First-principles data

Ir5Al6 (Immm)
functional: DFT (r2SCAN)
computed bandgap energy: 0.00 eV

Cu2BaCs2F7 (I4/mmm)
functional: hybrid DFT (HSE06)
computed bandgap energy: 0.56 eV